Simulation summary

According to DFT-r2SCAN, Sr2MgRh2 (P4/mbm, No. 127) has a plasma frequency ωp of 2.15 eV, an RMS Fermi velocity of 3.86 ×10⁵ m/s, a ρλ of 46.5 ×10⁻¹⁶ Ω m², a minimum plasma energy ħω_p of 1.73 eV, a maximum plasma frequency of 2.33 eV and a best-axis ρλ of 41.0 ×10⁻¹⁶ Ω m². According to DFT-r2SCAN, TaNb6Ir (Pm-3, No. 200) has an unscreened Drude plasma energy of 3.52 eV, an energy of the lowest-lying plasmon of 10.92 eV, a Q_LSP (−ε′/ε″) at 633 nm of 0.08, a solar energy absorption of an opaque layer of 33 %, a visible light transmission (VLT) through a 10 nm film of 12 % and an average interband ε₂ between 800 and 2500 nm of 69. At the r2SCAN+rVV10 level, Ra2H2S (P-3m1, No. 164) shows an electron DOS mass mde of 1.4 mₑ, an effective density of states for electrons at T = 300 K of 4e+19 cm^-3, an energy offset of the second conduction band from the first of 2.17 eV, an effective hole mass of 1.1 mₑ, a mh* (DOS) of 3.9 mₑ and a valence band effective density of states Nv at 300 K of 1.9e+20 cm^-3. At the DFT-PBEsol level, CuSnF6 (P-1, No. 2) shows a lowest zone-centre optic mode frequency (negative when imaginary) of 92.79 cm⁻¹. According to DFT-r2SCAN, TlAgIrF6 (C2) has a μ_Ir of 0.50 Bohr magnetons. At the DFT-HSE06 level, Pb5Hg2S6Se (Imm2) shows a calculated direct gap Eg,dir of 1.471 eV. According to DFT-r2SCAN, MgCo4Ge6 (I-42m, No. 121) has a ρλ product along the least favorable axis of 64.8 ×10⁻¹⁶ Ω m². At the DFT-r2SCAN level, P substituting for Se in La2Se3 (R-3c) (8.33% P) shows a total magnetic moment per cell of 1 Bohr magnetons and a maximum site-projected spin moment of 0.325 Bohr magnetons. According to DFT-r2SCAN, amorphous W70N30 (remark: a learned potential made the glass; not converged) has a S(300 K) of -3.0 uV/K. According to r2SCAN+U+rVV10, Fe2TcCl8 (C2/m) has an antiferromagnetic-to-paramagnetic transition temperature of 69 K, a mean-field ordering temperature of 185 K, a paramagnetic Curie–Weiss temperature of -12 K, a magnon energy bandwidth of 49 meV, a spin-wave velocity along the fastest direction of 7.2 km/s and a slowest magnon speed of 2.0 km/s. At the r2SCAN+rVV10 level, MgO (100) covered by Bi2Te3 (0001) shows an interfacial work of separation of 0.32 J m-2, a closest atomic contact across the interface of 3.42 angstrom and an interface dipole of 0.05 eV. At the DFT-r2SCAN level, Y2TaNbGe2 (P-4m2) shows a density of electronic states at εF of 0.30 per eV per atom. At the r2SCAN+U level, Na3Mg2FeO6 (C2/m, No. 12) shows a paramagnetic Curie–Weiss temperature of 15 K. At the DFT-r2SCAN level, FrIrO3 (P6_3/mmc, No. 194) shows a reflectivity for light of wavelength 450 nm of 22 %, a reflectivity for light of wavelength 550 nm of 14 %, a reflectivity for light of wavelength 633 nm of 26 % and a reflectivity for light of wavelength 650 nm of 31 %. According to DFT-r2SCAN, a silicon divacancy in zinc-blende SiGe (ordered alloy structure) (remark: v_Si–v_Si(0) can rearrange into a lower defect; v_Si–v_Si(-2) can rearrange into a lower defect; v_Si–v_Si can rearrange into a lower defect) has a (0/2−) charge transition level above the VBM of 0.42 eV. At the DFT-r2SCAN level, Mn3NiP2 (Pmc2_1, No. 26) shows a plasma frequency ωp of 1.48 eV, an RMS Fermi velocity of 2.63 ×10⁵ m/s, a ρλ of 61.9 ×10⁻¹⁶ Ω m², a minimum plasma energy ħω_p of 0.78 eV, a maximum plasma frequency of 1.84 eV and a best-axis ρλ of 42.2 ×10⁻¹⁶ Ω m². According to DFT-r2SCAN, SrAg3S3 (R-3, No. 148) has an interband ε2 at 0.5 eV of 22, an interband ε2 at 0.75 eV of 6.1, an interband ε2 at 1 eV of 2.3, an interband ε2 at 1.25 eV of 1.0, an interband ε2 at 1.5 eV of 0.39 and an interband ε2 at 2 eV of 0.20. At the DFT-r2SCAN level, CrRu2 (C2/m, No. 12) shows a plasma frequency ωp of 3.62 eV, an RMS Fermi velocity of 2.95 ×10⁵ m/s, a ρλ of 12.0 ×10⁻¹⁶ Ω m², a minimum plasma energy ħω_p of 2.94 eV, a maximum plasma frequency of 4.44 eV and a best-axis ρλ of 8.59 ×10⁻¹⁶ Ω m². At the r2SCAN+U level, KLiNp2Cl8 (P-1, No. 2) shows a μ_0M_s of 0.26 T. At the DFT-r2SCAN level, YTi2Ge2 (I4/mmm, No. 139) shows a zz component of the Ge electric-field-gradient tensor in its principal axis system of 7.77 ×10²¹ V/m², a (Vxx − Vyy)/Vzz at the Ge site of 0.00, a modulus of the germanium nuclear quadrupole coupling e²Qq/h of 36.8 MHz and a highest-frequency Ge NQR line of 6.14 MHz. At the DFT-r2SCAN level, In3P2As (Immm, No. 71) shows an a of 3.914 angstrom, a b of 5.573 angstrom, a unit-cell parameter c of 11.83 angstrom, a mass density of 6.195 g/cm³ and a mean nearest-neighbour distance of 2.741 angstrom. According to r2SCAN+U, GaV2O5 (P-1) has a me* at 3° from b of 1.7 mₑ and a me* at 13° from a of 1.9 mₑ. According to r2SCAN+rVV10, Ba6BiP3 (P21/m) has a shear modulus of elasticity of 12 GPa and a Young's modulus of 31 GPa. According to r2SCAN+rVV10, Tl2Sn2S5 (C2/c, No. 15) has a stiffness coefficient c11 of 51.6 GPa, a stiffness coefficient c12 of 25.0 GPa, a stiffness coefficient c13 of 30.9 GPa, a stiffness coefficient c22 of 39.5 GPa, a stiffness coefficient c23 of 27.4 GPa and a stiffness coefficient c33 of 68.3 GPa.